- LiTi5Te10 (P-1): r2SCAN+rVV10 volume of the unit cell 427.7 Å³, number of atoms in the cell 16
- HfYB4 (Pmmm): SevenNet-l3i5 (machine-learned potential) unit cell volume 65.50 Å³, number of formula units Z 1
- LaInBiSb (P21/m): r2SCAN+rVV10 unit cell volume 243.1 Å³, number of atoms in the cell 8
- Ba2SrCaSe4 (P2/m): PBEsol unit-cell volume 249.5 Å³, number of formula units Z 1